Simulation summary

| crystal | symmetry | method | Curie temperature [K] | mean field temperature [K] | Curie Weiss temperature [K] | magnon bandwidth [meV] | spin wave stiffness [meV Å²] | exchange stiffness [pJ/m] |
|---|---|---|---|---|---|---|---|---|
| CsV4Se8O24Cl | I4 | r²SCAN+U | 3.0 | 7.4 | 7.4 | 7.7 | 6.8 | 0.02 |